First-principles data

With r²SCANh, we obtain for ordered Mg0.5Zn0.5S in Pna21, No. 33 a calculated bandgap of 4.1 eV.
With r²SCAN+U, we obtain for TiSi2O5 in Immm, No. 71 a calculated bandgap of 1.2 eV.
Measurements on Bi2O3 (P21/c) find a band gap of 2.85 eV (α, monoclinic). Calculations on alpha-Bi2O3 with HSE06 yield a calculated bandgap of 3.4 eV.
With HSE06@PBE, we obtain for K3SF in Pm-3m, No. 221 a calculated bandgap of 3.5 eV.
With HSEsol, we obtain for Ta2AuZn in P4/mmm, No. 123 a calculated bandgap of 0.0 eV.
Calculations on ZrAuIn in Cmcm, No. 63 with HSE12s yield a calculated bandgap of 0.0 eV.
With HSE06, we obtain for AlB2P2As in Imm2 a calculated bandgap of 1.0 eV.
With HSE06, we obtain for Sr8Ir4CoPd3 in R3m, No. 160 a calculated bandgap of 0.0 eV.
With r²SCAN+D3(BJ), we obtain for AlPSnS in P3m1, No. 156 a calculated bandgap of 1.1 eV.
With HSE06, we obtain for CsAgTe2 in C2/m, No. 12 a calculated bandgap of 0.8 eV.
With r²SCAN, we obtain for HfMnAu6 in C2/m, No. 12 a calculated bandgap of 0.0 eV.
With optB88-vdW, we obtain for ZrTe2S6 in C2/m, No. 12 a calculated bandgap of 0.9 eV.
With r²SCAN+U, we obtain for Ag3CoPd3O8 in C2/m, No. 12 a calculated bandgap of 0.0 eV.
Experiment gives Al0.4Ga0.6Sb (alloy, F-43m) a band gap of 1.16 eV (300 K, cast ingot, p-type 8.6e17 to 2.8e18 cm-3, optical). With r²SCAN+D4, we obtain for Ga3Al2Sb5 in C2 a calculated bandgap of 1.1 eV.
Calculations on Sr2PdCu3Sn4 in P-4m2, No. 115 with r²SCAN yield a calculated bandgap of 0.0 eV.
With MN12-SX, we obtain for Ba4Hf3PbO12 in P4/mmm, No. 123 a calculated bandgap of 2.0 eV.